Computed values

NbPdGa in Fmm2, no. 42 / r2SCAN meta-GGA / volume of the conventional unit cell (12 atoms): 186.0 Å³
In$_{2}$TeS in Fmmm, no. 69 / PET-MAD-S 1.6 (machine-learned potential) / unit-cell volume: 958.3 Å³ / number of formula units Z: 8